Within r2SCAN, Sr2CaF6 in P-3m1 is found to have a unit cell volume of 274.7 Å³ and a number of formula units Z of 2.
TiSi3C4 in R3m was studied in RPBE, where its unit cell volume (hexagonal axes, Z = 3) equals 273.5 Å³.
Ag2SeS in Cm was studied in HISS (remark: doubtful: it relaxed to a cell whose proportions differ from the given one's by over 8%), where its unit cell volume equals 175.1 Å³, its number of formula units Z equals 2 and its volume per atom equals 21.89 Å³.
CCl2F2 (dichlorodifluoromethane) in Fdd2 was studied in MACE-MPA-0+D3(BJ) (machine-learned potential) (remark: doubtful: it relaxed to a cell whose proportions differ from the given one's by over 8%), where its unit cell volume (Z = 8) equals 814.8 Å³ and its volume per atom equals 20.37 Å³.
PbZnSSe in R3m was studied in PBEsol, where its unit cell volume (hexagonal axes) equals 264.2 Å³, its number of atoms in the cell equals 12 and its volume per atom equals 22.01 Å³.
Mn3Rh in I4/mmm was studied in r2SCAN, where its unit cell volume equals 225.1 Å³ and its number of atoms in the cell equals 16.
RbBe2F5 in C2 was studied in r2SCAN, where its unit cell volume equals 224.6 Å³, its number of formula units Z equals 2 and its volume per atom equals 14.04 Å³.
Co3RuPd4Si4 in I-42m was studied in r2SCAN, where its unit cell volume equals 315.2 Å³ and its number of formula units Z equals 2.
Hf2RuRh in Fm-3m was studied in SG4, where its unit cell volume equals 266.0 Å³ and its number of atoms in the cell equals 16.
Within PBEsol, RbCuCl3 (rubidium copper trichloride) in I4/mcm is found to have a unit cell volume of 464.3 Å³ and a number of formula units Z of 4.
NaNbO3 in R3c was studied in r2SCAN, where its unit cell volume (hexagonal axes, Z = 6) equals 359.1 Å³ and its volume per atom equals 11.97 Å³.
V3Nb5 in P4/mmm was studied in PBEsol, where its unit cell volume equals 126.7 Å³ and its number of formula units Z equals 1.
YbGa2P2 in P-3m1 was studied in MACE-MPA-0 (machine-learned potential), where its unit cell volume equals 101.9 Å³ and its number of atoms in the cell equals 5.
Ta2WAu2 in I4/mmm was studied in optB86b-vdW, where its unit cell volume (Z = 2) equals 170.4 Å³.
Within LDA, Sc2InN3 in C2/c is found to have a unit cell volume (24 atoms) of 274.2 Å³.
Ti6C3O4 in C2/m was studied in r2SCAN+rVV10, where its unit cell volume (Z = 2) equals 267.3 Å³.